First-principles data

compound & symmetry & method & result \\
\hline
Li-Ag-Cu compound LiAgCu & Imma & DFT (PBEsol) & conventional cell volume 189.5 Å³; number of atoms in the cell 12; volume per atom 15.79 Å³ \\
Cs$_{3}$RbO$_{2}$ (cesium rubidium oxide) & R3m & r2SCAN+rVV10 & cell volume V (hexagonal axes) 559.6 Å³; number of atoms in the cell 18 \\
InGaBAlP$_{4}$ & Pm & HSE12s & volume of the unit cell 153.4 Å³; number of formula units Z 1 \\
MnRh$_{2}$Si (manganese rhodium silicide) & Fm$\bar{3}$m & SevenNet-0 (machine-learned potential) & unit-cell volume 215.9 Å³; number of atoms in the cell 16 \\
WNbSi$_{4}$ (tungsten niobium silicide) & P4/mmm & DFT (PBEsol) & unit cell volume 83.46 Å³; number of formula units Z 1; volume per atom 13.91 Å³ \\
FeTiAsSe2 & Pm & r2SCAN+rVV10 & cell volume V 378.6 Å³; number of formula units Z 4 \\
Ca$_{5}$Pb$_{2}$VBr$_{16}$ (calcium lead vanadium bromide) & Cm & HSEsol & conventional cell volume (Z = 2) 1625 Å³ \\
K$_{2}$ZrO$_{3}$ (potassium zirconium oxide) & Pnma & DFT (r2SCAN) & volume of the unit cell 427.4 Å³; number of atoms in the cell 24 \\